Computed values

GeLuScTiO6 [R3] by optB88-vdW => unit cell volume (hexagonal axes) 381.8 Å³, number of atoms in the cell 30